{"formula": "Sr (strontium)", "sg": "R-3m, no. 166", "xc": "r2SCAN", "colour parameter L*": 83, "color coordinate a*": 1, "CIE b*": 0.00, "CIELAB chroma C*": 1}